Calculated properties

Ni8Hf (I4/mmm)
functional: r2SCAN meta-GGA
modulus of elasticity in shear: 91.7 GPa
Young's modulus: 239 GPa
Poisson ratio: 0.31
crystallographic density Dx: 10.4 g/cm^3
bulk modulus of elasticity: 205 GPa
elastic anisotropy index Aᵁ: 0.75

Cd3HgSe2Te2 (R3m), on the lattice of HgZn3Se2Te2
functional: HSE06 hybrid DFT
calculated Eg^dir: 0.856 eV

Mn3OF6 (P1)
functional: r²SCAN+U shifted to the HSE06 gap
calculated optical absorption onset relative to Eg: 0.00 eV
direct optical absorption onset E_onset at 10 μm⁻¹: 1.60 eV
589 nm absorption coefficient due to k-conserving transitions: 17 per μm
limiting efficiency of a 0.5-micrometre-thick solar cell based on the direct absorption spectrum: 31.6 %

FeMn2Cr (P4/mmm)
functional: r2SCAN meta-GGA
Mn NQCC (absolute value): 22.8 MHz
highest nuclear quadrupole resonance frequency of manganese: 6.12 MHz
electric field gradient (EFG) Vzz at iron nuclei: 0.15 ×10²¹ V/m²
quadrupole asymmetry parameter for iron: 0.00